formula, symmetry, theory, result
Rb2HfI6, "R-3, no. 148", rVV10, "volume of the unit cell (hexagonal axes, Z = 3) 1131 Å³"
wurtzite ZnSe, -, PBEsol, cell volume V 89.84 Å³; number of formula units Z 2; volume per atom 22.46 Å³
Mg14AgSn, "P4/mmm, no. 123", r2SCAN, unit cell volume 350.7 Å³; number of formula units Z 1
Cd5S3Te2, "Imm2, no. 44", BEEF-vdW, cell volume V (20 atoms) 609.0 Å³; volume per atom 30.45 Å³
Ag2InGaS4, "I-42m, no. 121", MACE-MPA-0 (machine-learned potential), unit cell volume 379.1 Å³; number of atoms in the cell 16; volume per atom 23.69 Å³
HgIn2GaSnP5, "P21, no. 4", r²SCAN+rVV10, volume of the conventional unit cell 965.6 Å³; number of atoms in the cell 40
URuSb2, "P4/nmm, no. 129", PBEsol, unit cell volume 168.1 Å³; number of formula units Z 2; volume per atom 21.02 Å³
Hf3ZrSe8, P-3m1, r²SCAN+rVV10, unit-cell volume (12 atoms) 303.9 Å³; volume per atom 25.33 Å³
CaAl2Te4, "I422, no. 97", PBEsol, unit cell volume 424.3 Å³; number of atoms in the cell 14
HgGaTe2, "I4/mcm, no. 140", MS-PBEl, cell volume (16 atoms) 462.0 Å³
Pb3HgS4, "P4/mmm, no. 123", r²SCAN+SOC, cell volume V (8 atoms) 201.9 Å³; volume per atom 25.24 Å³
Ta2S5, "I4/mmm, no. 139", MACE-MPA-0 (machine-learned potential), cell volume 483.9 Å³; number of formula units Z 2; volume per atom 34.56 Å³
GeSi4C5, "Imm2, no. 44", PBEsol, volume of the unit cell 212.9 Å³; number of formula units Z 2
CsCuMgTe2, Cccm, r²SCAN+rVV10, unit cell volume (20 atoms) 621.4 Å³
C15 HfV2, "Fd-3m, no. 227", optB86b-vdW, volume of the conventional unit cell 381.1 Å³; number of atoms in the cell 24
NbWMo, "I4mm, no. 107", PBE, volume of the unit cell (Z = 2) 99.29 Å³